Computed values

We ran r2SCAN on monoclinic Rb₅Sc₃Mo₂S₁₀ [No. 12] and found that its unit cell volume (Z = 2) is 948.4 Å³.

When trigonal Mn₂PCl [No. 156] is calculated with rVV10, the unit cell volume is 83.85 Å³ and the number of formula units Z is 1.

When orthorhombic Sc₅As₃P [No. 63] is calculated with r2SCAN, the unit cell volume (36 atoms) is 750.6 Å³.

When trigonal HfSiC₂ [No. 156] is calculated with PET-MAD-S 1.6 (machine-learned potential), the volume of the unit cell (Z = 4) is 209.7 Å³.

When tetragonal PdS [No. 131] is calculated with r2SCAN, the unit cell volume (Z = 2) is 75.40 Å³.

When cubic LuCuO₃ [No. 221] is calculated with r2SCAN, the cell volume V is 51.79 Å³ and the number of atoms in the cell is 5.

We ran LDA+U on TiSe2 [P42/mnm] and found that its unit cell volume (6 atoms) is 132.4 Å³.

When monoclinic Ba₂YF₇ [No. 15] is calculated with r2SCAN, the unit cell volume (40 atoms) is 604.8 Å³.

We ran MACE-MPA-0 (machine-learned potential) on hexagonal ZrCu₂Sn [No. 194] and found that its cell volume is 136.4 Å³ and its number of formula units Z is 2.

We ran PBEsol on orthorhombic Cr₃Pt₅ [No. 65] (remark: doubtful) and found that its cell volume is 224.3 Å³ and its number of formula units Z is 2.

When GaAl2B2P5 [R3m] is calculated with PBEsol, the volume of the unit cell (hexagonal axes) is 500.5 Å³ and the number of atoms in the cell is 30.

When orthorhombic BiHgO₂Br [No. 60] is calculated with r2SCAN+D4, the conventional cell volume (Z = 4) is 406.0 Å³.

We ran rVV10 on GeSi2C3 [P3m1] and found that its conventional cell volume (Z = 1) is 73.15 Å³ and its volume per atom is 12.19 Å³.

We ran PBEsol on tetragonal ordered In₀.₈Al₀.₂As₀.₂Sb₀.₈ [No. 99] and found that its unit cell volume (10 atoms) is 264.6 Å³.

We ran PBE on tetragonal GdV₂Ge₂ [No. 139] and found that its unit cell volume (10 atoms) is 177.6 Å³.

We ran PET-OMAD-S+D3(BJ) (machine-learned potential) on CaZn2PBr3 [Pm] and found that its cell volume is 175.1 Å³ and its number of formula units Z is 1.

When monoclinic Pb₅SnTe₆ [No. 12] is calculated with SCAN, the cell volume is 815.2 Å³, the number of formula units Z is 2 and the volume per atom is 33.96 Å³.

When cubic Cr₂₃C₆ [No. 225] is calculated with r2SCAN0, the unit cell volume (116 atoms) is 1434 Å³ and the volume per atom is 12.36 Å³.

We ran r2SCAN on VW2Mo [F-43m] and found that its cell volume V is 242.6 Å³, its number of formula units Z is 4 and its volume per atom is 15.16 Å³.

We ran r2SCAN-L on rhombohedral Ti₂Ru₃P₂ [No. 160] and found that its unit cell volume (hexagonal axes) is 300.9 Å³, its number of atoms in the cell is 21 and its volume per atom is 14.33 Å³.

When tetragonal Zr₄PdAg [No. 123] is calculated with r2SCAN+D3(BJ), the volume of the unit cell is 121.8 Å³ and the number of formula units Z is 1.

We ran PET-OMat-S (machine-learned potential) on tetragonal CeAg₂Si₂ [No. 139] and found that its cell volume V (Z = 2) is 191.8 Å³.

We ran r2SCAN on tetragonal SrHCl [No. 129] and found that its volume of the conventional unit cell is 117.5 Å³ and its number of atoms in the cell is 6.

We ran LDA on cubic ordered MgAgSb₀.₇₅As₀.₂₅ [No. 215] and found that its unit cell volume is 254.6 Å³ and its number of atoms in the cell is 12.

We ran rVV10 on beta-Cu₂HgI₄ and found that its conventional cell volume (Z = 2) is 470.4 Å³ and its volume per atom is 33.60 Å³.

When AlB2-type TiB₂ [No. 191] is calculated with PBEsol, the volume of the conventional unit cell (3 atoms) is 25.17 Å³.

When Ag2Hg2P2Se7S [P1] is calculated with r2SCAN, the unit cell volume (14 atoms) is 352.0 Å³.

We ran PBEsol on monoclinic Sc₃SiTe₂ [No. 12] (remark: doubtful: it relaxed to a cell whose proportions differ from the given one's by over 8%) and found that its conventional cell volume is 275.1 Å³, its number of atoms in the cell is 12 and its volume per atom is 22.93 Å³.

We ran PBE on orthorhombic TiCoPt₂Al₂ [No. 38] and found that its conventional cell volume (12 atoms) is 171.5 Å³ and its volume per atom is 14.29 Å³.

We ran r2SCAN+rVV10 on thiospinel MgCr₂S₄ and found that its cell volume V is 1046 Å³, its number of atoms in the cell is 56 and its volume per atom is 18.67 Å³.

When orthorhombic CsInSe [No. 63] is calculated with r2SCAN, the unit cell volume (Z = 4) is 440.8 Å³.

We ran PBEsol on cubic perovskite PbHfO₃ and found that its unit-cell volume (5 atoms) is 69.22 Å³.